formula, space group, case, theory, result
La6N3S4Cl, Pnma, -, r2SCAN, ⟨V_Bader⟩(La) 21.6 Å^3; ⟨V_Bader⟩(N) 18.7 Å^3; ⟨V_Bader⟩(S) 30.3 Å^3; ⟨V_Bader⟩(Cl) 26.7 Å^3
BaSc2S4, Pnma, holes, r2SCAN with spin–orbit coupling, Seebeck coefficient α for a doping density of 1e+18/cm³ at 900 K 682 uV/K; Seebeck coefficient α for a doping density of 1e+19/cm³ at 900 K 485 uV/K; Seebeck coefficient α for a doping density of 1e+20/cm³ at 900 K 292 uV/K; Seebeck coefficient α for a doping density of 1e+21/cm³ at 900 K 130 uV/K